First-principles data

AlC2Ti3 MAX phase | DFT-r2SCAN | compressive thermal stress along a per unit temperature rise in a fixed cell at 300 K: 3.4 MPa/K | ∂P_b/∂T at constant strain at 300 K: 3.4 MPa/K | thermal pressure coefficient along the c axis at 300 K: 2.9 MPa/K
Sn2Y [Cmcm, no. 63] | DFT-r2SCAN | compressive thermal stress along a per unit temperature rise in a fixed cell at 300 K: 3.0 MPa/K | ∂P_b/∂T at constant strain at 300 K: 2.2 MPa/K | thermal pressure coefficient along the c axis at 300 K: 2.9 MPa/K